Simulation summary

When AgTl2CrF6 (space group Fm-3m) is calculated with PBE+U (remark: other calculations of this phase find no net moment), the total spin moment per formula unit is 3.0 μB.
We ran DFT (r2SCAN) on Sc₃O (space group P3̄m1, no. 164) (remark: the magnetic order is undecided) and found that its total magnetic moment per formula unit is 0.00 μB.